{"compound": "Sn_Ge or Sn_Si at the Ge/Si(001) interface", "system": "1.69×10¹⁴ per cm²", "method": "r2SCAN meta-GGA", "substitutional impurity energy in the bulk of the germanium, referenced to the principal interfacial site [eV]": 0.01}